DFT results

| formula | symmetry | system | method | maximum power factor divided by relaxation time at 300 K [×10¹⁰ W/(m K² s)] | maximum power factor divided by relaxation time at 600 K [×10¹⁰ W/(m K² s)] | maximum power factor divided by relaxation time at 900 K [×10¹⁰ W/(m K² s)] |
|---|---|---|---|---|---|---|
| Al3 Cu1 P2 Se2 | P-4m2 | mobile electrons | HSE06 with spin–orbit coupling | 6.5 | 20 | 36 |